Computed values

compound; symmetry; theory; volume of the conventional unit cell [Å³]; number of atoms in the cell
lithium selenogallate; I-42d; HISS+SOC; 368.7; 16